compound, space group, case, functional, remark, result
Sr2CeN2Cl2, I4/mmm, -, r²SCAN, -, calculated Eg 1.60 eV
Cu2 Sr1 Y1, #123, -, r²SCAN, -, Vzz(Cu) -2.60 ×10²¹ V/m²; EFG asymmetry parameter η at the Cu site 0.00; modulus of the copper nuclear quadrupole coupling e²Qq/h 13.8 MHz; highest nuclear quadrupole resonance frequency of copper 6.91 MHz
M-yttrium tantalate, -, native Y interstitial, HSE06, further charges may be stable, (3+/2+) level relative to the valence band maximum 3.80 eV; (3+/2+) level's depth below the conduction band minimum 1.91 eV; (2+/1+) level relative to the valence band maximum 4.20 eV; (2+/1+) level's depth below the conduction band minimum 1.52 eV
Cl1 O2 Sb1 V1, #11, -, r2SCAN+U, -, magnetic moment 0.00 μB per atom